Simulation summary

Compound	Symmetry	Functional	Result
La9AlSn2	#123	r²SCAN	ω_p 3.53 eV; root-mean-square Fermi velocity 3.50 ×10⁵ m/s; electrical resistivity times electron MFP 15.0 ×10⁻¹⁶ Ω m²; ω_p,min 3.50 eV; highest plasma frequency ω_p in any direction 3.55 eV; product of bulk resistivity and mean free path (ρ_0λ) along the optimal axis 14.7 ×10⁻¹⁶ Ω m²
Li8Sb2Po	#71	r2SCAN shifted to the HSE06 gap	refractive index in the long-wavelength limit 2.79; electronic part of the relative permittivity (ε_el) 7.81; optical constant n at 589 nm 3.27; long-wavelength birefringence 0.083; Δn(589 nm) 0.265; energy at which direct absorption first reaches 1 per micrometre 1.98 eV
La6CO5	C2/m	r²SCAN	ε′(633 nm) -1.2; ε_2 at 633 nm 2.8
K2Fe(CO3)2	C2/m	r2SCAN+U	highest spin moment in any atom-centred sphere 3.49 Bohr magnetons